Calculated properties

We ran DFT-r2SCAN on monoclinic Sc2WC2 (space group C2/c, monoclinic) and found that its nearest neighbours (W–C) is 2.02 Å and its nearest neighbours (Sc–C) is 2.29 Å.

When orthorhombic Rb2KVS4 (space group Pmmn, orthorhombic) is calculated with r2SCAN+rVV10, the distance to the next valence band is 0.00 eV.

We ran r2SCAN with HSE06 band edges on F on O's site in Mg2Ge3O8 (space group C2/m) (site 8j at 0.11 0.23 0.87, in the growth that favours it most) and found that its formation energy with Fermi level in mid gap is 0.24 eV.

When rhombohedral Ta2V2C3 (space group R3m, rhombohedral) is calculated with DFT-PBEsol (remark: without LO-TO splitting), the top optical phonon is 693 cm⁻¹.

We ran DFT-r2SCAN on monoclinic Sr3NbO6 (space group P2_1/c, monoclinic) and found that its elastic constant (C46) is -5.5 GPa.

We ran r2SCAN+rVV10 on triclinic Li2MnF5 (space group P-1, triclinic) and found that its largest spin moment on one atom is 3.410 μB.

When tetragonal Hf2TiN3 (space group I4/mmm, tetragonal) is calculated with DFT-r2SCAN, the bulk modulus is 276 GPa.

We ran DFT-r2SCAN on rhombohedral PdAu2Zn2 (space group R-3m, rhombohedral) and found that its resistivity at 300 K (a) is 7.6 μΩ cm and its resistivity at 300 K (c) is 15 μΩ cm.

When orthorhombic RuIrO4 (space group Cmmm, orthorhombic) is calculated with DFT-r2SCAN, the bulk modulus is 284 GPa.

When tetragonal SrPd2Al2 (space group P4/nmm, tetragonal) is calculated with DFT-r2SCAN, the shear modulus is 24 GPa and the Young's modulus is 66 GPa.

When FeSeS (space group Pmn21) (at 300 K) is calculated with DFT-r2SCAN, the lattice thermal conductivity (a) is 34 W/(m K), the lattice thermal conductivity (b) is 25 W/(m K) and the lattice thermal conductivity (c) is 27 W/(m K).

When trigonal TiAgB (space group P-3m1, trigonal) is calculated with DFT-r2SCAN, the unscreened plasma energy of free electrons is 2.49 eV, the least unscreened plasma energy over polarisations is 1.84 eV, the lowest plasmon is 10.18 eV, the plasmonic quality −ε1/ε2 at 633 nm is 0.56, the sunlight absorbed by an opaque piece is 40 % and the daylight through a 10 nm film is 38 %.

We ran DFT-r2SCAN on monoclinic Li2SeO4·H2O (space group P2_1, monoclinic) and found that its rms displacement at 298 K (Li, a) is 0.136 Å, its rms displacement at 298 K (Li, b) is 0.131 Å, its rms displacement at 298 K (Li, c) is 0.128 Å, its rms displacement at 298 K (H, a) is 0.199 Å, its rms displacement at 298 K (H, b) is 0.258 Å and its rms displacement at 298 K (H, c) is 0.228 Å.

When the Li_{Zn}-H_{i} complex in monoclinic InGaZnO4 (indium gallium zinc oxide) (space group P2/m, monoclinic) (long-range-ordered alloy) is calculated with PBE0, the transition level above valence band (+1/0) is 0.52 eV.

We ran DFT-r2SCAN on CaRu2P2 (space group I4/mmm) and found that its mean Bader charge (Ca) is 1.42 e, its mean Bader charge (Ru) is -0.24 e and its mean Bader charge (P) is -0.47 e.

We ran r2SCAN+U on a random alloy of CaVRhO4 (space group P2_1/c, monoclinic) and found that its mixing energy is 4.3 meV/atom, its interaction parameter is 0.060 eV per shared site, its density is 5.70 g/cm³ and its volume above Vegard's law is 0.2 %.

We ran r2SCAN with HSE06 band edges on the V_{Cl} defect in orthorhombic UO2Cl2 (uranyl dichloride) (space group Pnma, orthorhombic) (remark: further charges may be stable) and found that its unpaired electrons (charge +1) is 0.00 and its unpaired electrons (charge 0) is 1.

We ran r2SCAN+U on triclinic LiLa2CrO6 (space group P-1, triclinic) and found that its nearest neighbours (Cr–O) is 1.66 Å, its nearest neighbours (Li–O) is 1.97 Å and its nearest neighbours (La–O) is 2.34 Å.

When cubic Al3InAs4 (space group P-43m, cubic) (at 3 GPa) is calculated with DFT-r2SCAN, the lowest optical phonon at the zone centre (negative if imaginary) is 71.01 cm⁻¹, the mean electronic relative permittivity is 8.795, the long-wavelength refractive index (mean over directions) is 2.966 and the birefringence (extraordinary less ordinary index) is 0.000.

We ran r2SCAN with HSE06 band edges on NbSn/amorphous ZrO2 (remark: a learned potential made the glass; doubtful) and found that its hole barrier is 3.651 eV.

We ran DFT-PBEsol on tetragonal SrGa4Ge3 (space group P4/mmm, tetragonal) and found that its density of states within about 0.2 eV of the Fermi level is 0.410 states/eV per atom.

When lutetium orthoaluminate perovskite is calculated with DFT-r2SCAN, the nearest neighbours (Al–O) is 1.90 Å and the nearest neighbours (Lu–O) is 2.19 Å.

When Ti3Ir/amorphous HfO2 is calculated with DFT-r2SCAN (remark: a learned potential made the glass), the work function of the parted electrode is 3.53 eV and the unrelaxed work of separation is 3.64 J/m².

When orthorhombic TmSeF (space group Pnma, orthorhombic) is calculated with DFT-HSE06 (remark: 4f levels left out), the calculated least direct gap is 4.21 eV.